Calculated properties

With DFT (r2SCAN), we obtain for V6NiRu in Pm-3 a V 3d orbital occupancy per atom of 4.0, a DOS-weighted average of E − EF over occupied V 3d states of -1.76 eV, a Ni 3d orbital occupancy per atom of 8.7, a DOS-weighted average of E − EF over occupied Ni 3d states of -2.65 eV, a Ru 4d orbital occupancy per atom of 7.3 and a DOS-weighted average of E − EF over occupied Ru 4d states of -3.18 eV.

Calculations on La2ScRh4Ga3 in P-4m2 with DFT (r2SCAN) yield a Rh 4d orbital occupancy per atom of 8.4, a DOS-weighted average of E − EF over occupied Rh 4d states of -2.50 eV, a Ga 4s orbital occupancy per atom of 1.2, a DOS-weighted average of E − EF over occupied Ga 4s states of -6.87 eV, a Ga 4p orbital occupancy per atom of 2.1 and a DOS-weighted average of E − EF over occupied Ga 4p states of -2.73 eV.